Computed values

| Crystal | Space group | Theory | Result |
|---|---|---|---|
| Mg$_2$YCP | P4mm | DFT-r2SCAN | unit-cell volume (5 atoms) 91.51 Å³ |
| Co | Fm$\bar{3}$m | EAM (force field) | unit-cell volume (4 atoms) 44.69 Å³; volume per atom 11.17 Å³ |
| Pt7RhO15Cl | R3 | B3LYP | unit-cell volume (hexagonal axes) 758.9 Å³; number of atoms in the cell 72 |
| CaMg4Sc | F-43m | PBE+U | unit-cell volume 616.9 Å³; number of formula units Z 4 |
| Na$_2$Ir(HF$_2$)F$_4$ | C2/m | DFT-r2SCAN | unit-cell volume (Z = 2) 244.0 Å³ |
| Al$_8$P$_2$As$_3$Sb$_3$ | P3m1 | DFT-PBE | unit-cell volume 403.3 Å³; number of formula units Z 1 |
| trigonal Ni₂AuTe₆ | P3̄1m | HISS+SOC | unit-cell volume (9 atoms) 214.3 Å³ |
| TaTiW$_2$ | P4/mmm | MACE-MPA-0 (machine-learned potential) | unit-cell volume (4 atoms) 66.33 Å³ |
| GaTe | P6$_3$/mmc | DFT-r2SCAN | unit-cell volume 255.3 Å³; number of formula units Z 4 |
| Mg$_2$PtAg | Fm$\bar{3}$m | DFT-PBEsol | unit-cell volume 262.2 Å³; number of formula units Z 4 |
| Zr$_5$GaBi$_2$ | Pnma | r²SCAN+rVV10 | unit-cell volume (32 atoms) 717.1 Å³ |
| ReWS2Se2 | P-6m2 | PBE+D3(BJ) | unit-cell volume 109.0 Å³; number of formula units Z 1 |
| K$_3$BaTcSb$_3$F$_{24}$ | Pmm2 | DFT-r2SCAN | unit-cell volume 532.2 Å³; number of formula units Z 1 |
| ordered Nb$_3$Al$_{0.5}$Ga$_{0.5}$ | Amm2 | SevenNet-0 (machine-learned potential) | unit-cell volume (16 atoms) 282.4 Å³ |
| Sr$_4$Sc$_2$C | I4$_1$/amd | PET-MAD-S 1.6 (machine-learned potential) | unit-cell volume (28 atoms) 987.4 Å³ |
| K$_2$NaCoF$_6$ | F$\bar{4}$3m | DFT-PBEsol | unit-cell volume (40 atoms) 653.9 Å³; volume per atom 16.35 Å³ |